First-principles data

At the DFT-PBE level, orthorhombic ordered Mg0.5Hg0.5O (Amm2) shows a cell volume V of 320.0 Å³ and a number of atoms in the cell of 24. According to DFT-PBE, tetragonal GeSiO4 (P-421m) has a cell volume V of 107.4 Å³ and a number of formula units Z of 2. At the DFT-r2SCAN level, LaAs2P (Pm) shows a cell volume V of 95.32 Å³, a number of atoms in the cell of 4 and a volume per atom of 23.83 Å³. At the DFT-r2SCAN level, tetragonal In3AgPd4Sr2 (P-4m2) shows a conventional cell volume of 230.5 Å³, a number of formula units Z of 1 and a volume per atom of 23.05 Å³. According to r2SCAN+rVV10, triclinic C18H12FNO3 (P-1) has a cell volume V (Z = 2) of 632.8 Å³. At the DFT-PBEsol level, monoclinic Ni3Co4TiSi4 (Pm) shows a cell volume of 131.4 Å³ and a number of atoms in the cell of 12. According to DFT (LDA), tetragonal WNb2Ge2 (P4/mbm) has a unit-cell volume of 157.9 Å³ and a number of formula units Z of 2. According to DFT-r2SCAN, tetragonal PdCa2LiH6 (P4/mmm) has a volume of the conventional unit cell (10 atoms) of 99.80 Å³. At the DFT-r2SCAN level, tetragonal Fe2TmGe2 (I4/mmm) shows a unit cell volume of 162.9 Å³ and a number of atoms in the cell of 10. According to DFT-PBE, monoclinic ScY3O6 (Cm) has a unit cell volume (20 atoms) of 266.3 Å³ and a volume per atom of 13.31 Å³. At the DFT (LDA) level, rhombohedral YAgF4 (R-3m) shows a conventional cell volume (hexagonal axes) of 245.9 Å³, a number of atoms in the cell of 18 and a volume per atom of 13.66 Å³. According to N12, anti-CdI2-type Ti2O (P-3m1) has a volume of the unit cell (Z = 1) of 35.61 Å³ and a volume per atom of 11.87 Å³.